{"formula": "rhombohedral Mg4Au2Sn", "sg": "R-3m, no. 166", "xc": "DFT-r2SCAN", "reflectance (450 nm) [%]": 76, "reflectance (550 nm) [%]": 76, "reflectance (633 nm) [%]": 69, "reflectance (650 nm) [%]": 69}
{"formula": "orthorhombic HfGa2", "sg": "Cmmm, no. 65", "xc": "DFT-r2SCAN", "reflectance (450 nm) [%]": 56, "reflectance (550 nm) [%]": 55, "reflectance (633 nm) [%]": 56, "reflectance (650 nm) [%]": 55}
{"formula": "MnRuRhSi", "sg": "F-43m", "xc": "DFT-r2SCAN", "reflectance (450 nm) [%]": 48, "reflectance (550 nm) [%]": 47, "reflectance (633 nm) [%]": 51, "reflectance (650 nm) [%]": 52}
{"formula": "orthorhombic TiTaW4", "sg": "Cmmm, no. 65", "xc": "DFT-r2SCAN", "reflectance (450 nm) [%]": 52, "reflectance (550 nm) [%]": 55, "reflectance (633 nm) [%]": 57, "reflectance (650 nm) [%]": 58}
{"formula": "tetragonal Ca2AgAl7", "sg": "P4mm, no. 99", "xc": "DFT-r2SCAN", "reflectance (450 nm) [%]": 64, "reflectance (550 nm) [%]": 61, "reflectance (633 nm) [%]": 61, "reflectance (650 nm) [%]": 61}
{"formula": "tetragonal HfZrCu2Si4", "sg": "P4mm, no. 99", "xc": "DFT-r2SCAN", "reflectance (450 nm) [%]": 50, "reflectance (550 nm) [%]": 51, "reflectance (633 nm) [%]": 55, "reflectance (650 nm) [%]": 56}
{"formula": "B2 erbium monoantimonide", "xc": "r²SCAN+rVV10", "reflectance (450 nm) [%]": 42, "reflectance (550 nm) [%]": 37, "reflectance (633 nm) [%]": 25, "reflectance (650 nm) [%]": 25}
{"formula": "tetragonal MoCo3Al2", "sg": "P4/mmm, no. 123", "xc": "DFT-r2SCAN", "reflectance (450 nm) [%]": 49, "reflectance (550 nm) [%]": 51, "reflectance (633 nm) [%]": 52, "reflectance (650 nm) [%]": 53}
{"formula": "tetragonal YRe4B4", "sg": "P4_2/nmc, no. 137", "xc": "DFT-r2SCAN", "reflectance (450 nm) [%]": 51, "reflectance (550 nm) [%]": 56, "reflectance (633 nm) [%]": 57, "reflectance (650 nm) [%]": 56}
{"formula": "BaScAs", "sg": "P4/nmm", "xc": "r²SCAN+rVV10", "reflectance (450 nm) [%]": 25, "reflectance (550 nm) [%]": 27, "reflectance (633 nm) [%]": 25, "reflectance (650 nm) [%]": 24}
{"formula": "hexagonal Ta4CuGaC2", "sg": "P-6m2, no. 187", "xc": "DFT-r2SCAN", "reflectance (450 nm) [%]": 43, "reflectance (550 nm) [%]": 47, "reflectance (633 nm) [%]": 55, "reflectance (650 nm) [%]": 55}
{"formula": "monoclinic Ca3MgAg", "sg": "P2_1/m, no. 11", "xc": "DFT-r2SCAN", "reflectance (450 nm) [%]": 68, "reflectance (550 nm) [%]": 75, "reflectance (633 nm) [%]": 78, "reflectance (650 nm) [%]": 78}
{"formula": "orthorhombic Hf3TaNi2", "sg": "Fmm2, no. 42", "xc": "DFT-r2SCAN", "reflectance (450 nm) [%]": 54, "reflectance (550 nm) [%]": 61, "reflectance (633 nm) [%]": 63, "reflectance (650 nm) [%]": 63}
{"formula": "Sc2Zr2BiAs", "sg": "I4mm", "xc": "DFT-r2SCAN", "reflectance (450 nm) [%]": 38, "reflectance (550 nm) [%]": 44, "reflectance (633 nm) [%]": 50, "reflectance (650 nm) [%]": 49}
{"formula": "hexagonal Ir12In2Si7", "sg": "P-6, no. 174", "xc": "DFT-r2SCAN", "reflectance (450 nm) [%]": 50, "reflectance (550 nm) [%]": 49, "reflectance (633 nm) [%]": 52, "reflectance (650 nm) [%]": 52}
{"formula": "orthorhombic MnIr3Al4", "sg": "Pmmm, no. 47", "xc": "DFT-r2SCAN", "reflectance (450 nm) [%]": 40, "reflectance (550 nm) [%]": 43, "reflectance (633 nm) [%]": 49, "reflectance (650 nm) [%]": 50}